First-principles data

DFT-r2SCAN gives La2Au3Ga in Imm2 a ρλ along the worst axis of 19.5 ×10⁻¹⁶ Ω m².
DFT-r2SCAN predicts that Ti3Cu4Sn4 in Immm has a ρλ along the worst axis of 41.8 ×10⁻¹⁶ Ω m² and a spin polarization of the current of -56 %.
DFT-r2SCAN predicts that Ti2InC in R-3m has a ρλ along the worst axis of 57.5 ×10⁻¹⁶ Ω m².
DFT-r2SCAN gives Nb3NiRu2 in Cmmm a ρλ along the worst axis of 37.1 ×10⁻¹⁶ Ω m².
DFT-r2SCAN gives ScHf2Ru3 in P4/mmm a ρλ along the worst axis of 14.5 ×10⁻¹⁶ Ω m².
DFT-r2SCAN gives YbAuSb in P63mc a ρλ along the worst axis of 185 ×10⁻¹⁶ Ω m².
DFT-r2SCAN predicts that BaAg2GaGe in P4/nmm has a ρλ along the worst axis of 26.0 ×10⁻¹⁶ Ω m².
DFT-r2SCAN gives Cr2MnFe in Pmmm a ρλ along the worst axis of 37.4 ×10⁻¹⁶ Ω m² and a spin polarization of the current of 74 %.
DFT-r2SCAN predicts that Sc5CoCu2 in Pbam has a ρλ along the worst axis of 37.8 ×10⁻¹⁶ Ω m² and a spin polarization of the current of -1 %.
DFT-r2SCAN predicts that Ta4CP2 in P-62m has a ρλ along the worst axis of 22.6 ×10⁻¹⁶ Ω m².
DFT-r2SCAN gives Sr3AgAl4 in Pmmn a ρλ along the worst axis of 227 ×10⁻¹⁶ Ω m².
DFT-r2SCAN predicts that LaMgZn4 in P6/mmm has a ρλ along the worst axis of 20.4 ×10⁻¹⁶ Ω m².
DFT-r2SCAN gives Ta4AuC2P in P-6m2 a ρλ along the worst axis of 23.2 ×10⁻¹⁶ Ω m².
DFT-r2SCAN gives Rh2IrGe4 in C2/m a ρλ along the worst axis of 35.9 ×10⁻¹⁶ Ω m².
DFT-r2SCAN predicts that Ba5MgAg2 in I4/mcm has a ρλ along the worst axis of 59.6 ×10⁻¹⁶ Ω m² and a spin polarization of the current of 34 %.
DFT-r2SCAN predicts that Nb4Mo11B20 in Immm has a ρλ along the worst axis of 16.4 ×10⁻¹⁶ Ω m².
r2SCAN+rVV10 gives AgSb6Te10 in R-3m a ρλ along the worst axis of 209 ×10⁻¹⁶ Ω m².
DFT-r2SCAN gives Ni4ZnN in C2/c a ρλ along the worst axis of 20.3 ×10⁻¹⁶ Ω m².
DFT-r2SCAN predicts that Mg3Rh2Pt in Cmmm has a ρλ along the worst axis of 11.2 ×10⁻¹⁶ Ω m².
DFT-r2SCAN gives Sr2Pt3Zn4In in P-4m2 a ρλ along the worst axis of 30.4 ×10⁻¹⁶ Ω m².
DFT-r2SCAN gives EuAg4In8 in I4/mmm a ρλ along the worst axis of 19.8 ×10⁻¹⁶ Ω m².
DFT-r2SCAN predicts that Sc4MoRu5 in P4/mmm has a ρλ along the worst axis of 35.2 ×10⁻¹⁶ Ω m².
r2SCAN+rVV10 gives La2InGaTe5 in Cmc21 a ρλ along the worst axis of 264 ×10⁻¹⁶ Ω m².
DFT-r2SCAN predicts that Na2B29 in Imm2 has a ρλ along the worst axis of 68.5 ×10⁻¹⁶ Ω m².
DFT-r2SCAN gives Ba6MgAl in I4/mmm a ρλ along the worst axis of 261 ×10⁻¹⁶ Ω m².
DFT-r2SCAN predicts that VPd2Au2 in I4/mmm has a ρλ along the worst axis of 20.1 ×10⁻¹⁶ Ω m².
r2SCAN+rVV10 gives Pb2Sn3Se6 in C2/m a ρλ along the worst axis of 200 ×10⁻¹⁶ Ω m².
DFT-r2SCAN predicts that Hf2MoFe5B2 in P4/mbm has a ρλ along the worst axis of 71.6 ×10⁻¹⁶ Ω m².
DFT-r2SCAN gives Sc6GeTe3Se2 in C2/m a ρλ along the worst axis of 37.7 ×10⁻¹⁶ Ω m².
DFT-r2SCAN predicts that Y2MgPt2 in P4/mbm has a ρλ along the worst axis of 17.8 ×10⁻¹⁶ Ω m².
DFT-r2SCAN predicts that WNi12Ga3 in P4/mmm has a ρλ along the worst axis of 65.2 ×10⁻¹⁶ Ω m² and a spin polarization of the current of 18 %.
DFT-r2SCAN gives Ba8Au2P in C2/m a ρλ along the worst axis of 89.6 ×10⁻¹⁶ Ω m² and a spin polarization of the current of -14 %.